Computed values

| Formula | Symmetry | Theory | Number of electrons in occupied 4p states per Rb atom | Band center ε_4p − E_VBM of occupied Rb states [eV] | Number of electrons in occupied 5p states per Ba atom | Band center ε_5p − E_VBM of occupied Ba states [eV] | Number of electrons in occupied 3d states per Zn atom | Band center ε_3d − E_VBM of occupied Zn states [eV] |
|---|---|---|---|---|---|---|---|---|
| BaRb₂S₄Zn₂ | C2/m | r2SCAN+rVV10 | 6.0 | -10.53 | 6.0 | -11.80 | 10 | -6.20 |